Simulation summary

When CuAlF6 in R-3, #148 (start: r²SCAN) is calculated with G₀W₀@r2SCAN, the G0W0 quasiparticle band gap (r2SCAN starting point) is 4.37 eV, the minimum spin-conserving direct band gap (r2SCAN+G0W0) is 4.43 eV, the splitting between majority- and minority-spin conduction band minima in r²SCAN-based G0W0 is 5.99 eV and the valence band edge spin splitting (G0W0 on r2SCAN) is 0.06 eV.